Calculated properties

| formula | space group | method | result |
|---|---|---|---|
| GdCoC | P42/mmc | DFT-r2SCAN | net magnetic moment 0.00 μB/formula unit |
| Si2CO2 | P21 | r2SCAN+rVV10 | net magnetic moment 0.00 μB/formula unit |
| B6 Cu1 S3 | R$\bar{3}$ | DFT-r2SCAN | net moment per formula unit 0.00 μB |
| I2 S1 Tl4 | Pbam | r2SCAN+rVV10 | net magnetic moment 0.00 μB/formula unit |